Q: What does r2SCAN+U, scaled to measurement give for CaZr(BO3)2 (R-3)?
A: The energy of Mn²⁺'s emission from r2SCAN+U is 2.25 eV.